Calculated properties

compound  symmetry  functional  remark  result
CaNNi  P4/mmm, No. 123  r²SCAN  -  unit cell volume 44.66 Å³; number of formula units Z 1
CoInMn  I4mm, No. 107  HSE  -  unit cell volume (Z = 2) 96.77 Å³
Ta2Te3  C2/m, No. 12  r2SCAN+D3(BJ)  -  unit cell volume 525.9 Å³; number of formula units Z 4; volume per atom 26.30 Å³
alpha-SSn  -  rev-vdW-DF2  -  unit cell volume 196.9 Å³; number of formula units Z 4
AlCo  P-6m2, No. 187  MACE-MPA-0 (machine-learned potential)  -  unit cell volume (2 atoms) 24.26 Å³
CdMnTe2  I-42d, No. 122  GGA-PBEsol  not the ground state  unit cell volume (16 atoms) 514.5 Å³
S3Se2Sn3Te  P3m1, No. 156  r2SCAN+D3(BJ)  -  unit cell volume 229.8 Å³; number of formula units Z 1; volume per atom 25.53 Å³
C4TaTiW2  P-3m1, No. 164  r²SCAN  -  unit cell volume (Z = 1) 83.28 Å³
InNbO6Pb2  R3, No. 146  HSE  -  unit cell volume (hexagonal axes, Z = 3) 417.0 Å³; volume per atom 13.90 Å³
ordered Sn0.875Ge0.125S0.25Se0.5Te0.25  I4mm, No. 107  PET-OMat-S (machine-learned potential)  -  unit cell volume 912.3 Å³; number of atoms in the cell 32
Cr5P3U  P21/m, No. 11  r²SCAN  -  unit cell volume 257.4 Å³; number of atoms in the cell 18; volume per atom 14.30 Å³
rhombohedral Ba2BiO6Ta  -  optB88-vdW  -  unit cell volume (hexagonal axes, 30 atoms) 485.2 Å³
InLa3Se2  Immm, No. 71  r2SCAN+rVV10  -  unit cell volume (Z = 2) 365.6 Å³; volume per atom 30.47 Å³
Ag2S4ScTl  I-4, No. 82  r²SCAN  -  unit cell volume (Z = 2) 398.4 Å³; volume per atom 24.90 Å³
Dy3Ni6Si2  Im-3m  r²SCAN  -  unit cell volume 657.8 Å³; number of formula units Z 4
CaSrTe2  P4/mmm, No. 123  r²SCAN  -  unit cell volume 141.3 Å³; number of formula units Z 1; volume per atom 35.32 Å³
KSrY(BO3)2  P21/m  r²SCAN  -  unit cell volume (22 atoms) 290.2 Å³
AgBi2In2Ni  F222, No. 22  r²SCAN  -  unit cell volume (Z = 4) 543.6 Å³
Na6O13Ta4  P21, No. 4  HSE  -  unit cell volume (46 atoms) 553.8 Å³
Ba2BiCoO5  Ama2  r2SCAN+U  -  unit cell volume (72 atoms) 1184 Å³
K2Po3Ti  C2/c, No. 15  r2SCAN+rVV10  -  unit cell volume 913.0 Å³; number of formula units Z 4
Ba2CdSeO6  Fm-3m  vdW-DF-cx  -  unit cell volume (40 atoms) 559.9 Å³; volume per atom 14.00 Å³
BrNU  P4/nmm, No. 129  r2SCAN+rVV10  -  unit cell volume (Z = 2) 119.8 Å³; volume per atom 19.96 Å³
AuSn3  I4/mmm, No. 139  MACE-MPA-0 (machine-learned potential)  -  unit cell volume 200.0 Å³; number of formula units Z 2; volume per atom 25.00 Å³